LaPaN<sub>2</sub>Se [P4mm]
functional: r²SCAN+rVV10
volume of the unit cell (5 atoms): 109.2 Å³

TaTiN<sub>2</sub> [P4/mmm]
functional: DFT (PBE)
volume of the unit cell (4 atoms): 40.50 Å³

Ca<sub>3</sub>N<sub>2</sub> [P-3m1]
functional: DFT (r2SCAN)
volume of the unit cell: 85.63 Å³
number of formula units Z: 1

SnSrHf<sub>2</sub>O<sub>6</sub> [Amm2]
functional: SevenNet-l3i5 (machine-learned potential)
volume of the unit cell: 288.3 Å³
number of atoms in the cell: 20

SiGe<sub>7</sub> [R3]
functional: DFT (PBEsol)
volume of the unit cell (hexagonal axes): 490.8 Å³
number of formula units Z: 3
volume per atom: 20.45 Å³

Fe<sub>3</sub>Pd<sub>4</sub> [C2/m]
functional: DFT (r2SCAN)
volume of the unit cell (Z = 2): 195.2 Å³

HfZrInAl [P4mm]
functional: HSEsol
volume of the unit cell: 79.07 Å³
number of atoms in the cell: 4

Cu<sub>3</sub>V<sub>4</sub>O<sub>12</sub> [Im-3]
functional: DFT (r2SCAN)
volume of the unit cell (38 atoms): 369.0 Å³
volume per atom: 9.710 Å³

MgAg2Cd [Fm-3m]
functional: DFT (r2SCAN)
volume of the unit cell: 293.1 Å³
number of formula units Z: 4

CaAs<sub>2</sub> [P2<sub>1</sub>/m]
functional: SevenNet-0 (machine-learned potential)
remark: doubtful: it relaxed to a cell whose proportions differ from the given one's by over 8%
volume of the unit cell (Z = 2): 141.8 Å³
volume per atom: 23.64 Å³

AgGaSeTe [Cm]
functional: DFT (PBEsol)
volume of the unit cell: 176.8 Å³
number of formula units Z: 2

ZnPSeS<sub>2</sub> [C2/m]
functional: optB88-vdW
volume of the unit cell (20 atoms): 429.8 Å³

IrBiS [Pca21]
functional: DFT (r2SCAN)
volume of the unit cell (12 atoms): 237.5 Å³

Dy2O2Te [I4/mmm]
functional: DFT (PBE)
volume of the unit cell (10 atoms): 193.7 Å³

Hf<sub>2</sub>AlC [R3m]
functional: PET-OMAD-S (machine-learned potential)
volume of the unit cell (hexagonal axes): 195.8 Å³
number of atoms in the cell: 12

LaNiGa<sub>5</sub> [P4/mmm]
functional: HSE03
volume of the unit cell (7 atoms): 132.0 Å³
volume per atom: 18.86 Å³

pyrite-type MnSe<sub>2</sub> [Pa-3]
functional: LAK
volume of the unit cell (Z = 4): 280.0 Å³

Co<sub>3</sub>PtAl<sub>2</sub> [Cm]
functional: DFT (PBEsol)
volume of the unit cell: 145.0 Å³
number of formula units Z: 2
volume per atom: 12.08 Å³

Pd<sub>5</sub>SnAs<sub>2</sub> [Immm]
functional: DFT (r2SCAN)
volume of the unit cell: 272.1 Å³
number of atoms in the cell: 16

SiC [P3]
functional: DFT (r2SCAN)
volume of the unit cell: 788.9 Å³
number of atoms in the cell: 76

PtGaAlO<sub>5</sub> [P-1]
functional: DFT (r2SCAN)
volume of the unit cell (16 atoms): 159.5 Å³

WCu<sub>3</sub>Al<sub>4</sub> [Cmmm]
functional: DFT (PBEsol)
volume of the unit cell: 215.1 Å³
number of atoms in the cell: 16
volume per atom: 13.45 Å³

CrGe<sub>2</sub> [P6<sub>2</sub>22]
functional: hybrid DFT (HSE06)
volume of the unit cell (9 atoms): 120.2 Å³

AgCN [R3m]
functional: r²SCAN+D3(BJ)
remark: doubtful: it relaxed to a cell whose proportions differ from the given one's by over 8%
volume of the unit cell (hexagonal axes): 153.0 Å³
number of formula units Z: 3

Ge<sub>3</sub>I<sub>4</sub>Br<sub>2</sub> [Fdd2]
functional: r²SCAN+rVV10
volume of the unit cell (Z = 8): 2490 Å³

Th<sub>3</sub>PaAl<sub>4</sub> [Pm]
functional: DFT (r2SCAN)
volume of the unit cell (8 atoms): 208.6 Å³

cotunnite-type BaCl<sub>2</sub>
functional: r²SCAN+rVV10
volume of the unit cell (12 atoms): 346.7 Å³
volume per atom: 28.89 Å³

LiLaPbP2 [Pmmm]
functional: DFT (PBE)
volume of the unit cell (Z = 1): 112.9 Å³
volume per atom: 22.58 Å³

HfV<sub>3</sub>N<sub>4</sub> [Pmm2]
functional: DFT (PBEsol)
volume of the unit cell (8 atoms): 73.00 Å³

BaPdCuSi [R3m]
functional: DFT (PBEsol)
volume of the unit cell (hexagonal axes): 261.1 Å³
number of formula units Z: 3
volume per atom: 21.76 Å³

K<sub>3</sub>W<sub>4</sub>O<sub>13</sub> [I4/mmm]
functional: r²SCAN+U
volume of the unit cell: 510.8 Å³
number of atoms in the cell: 40
volume per atom: 12.77 Å³

CoRhAl4 [Cmmm]
functional: DFT (PBEsol)
volume of the unit cell: 159.8 Å³
number of atoms in the cell: 12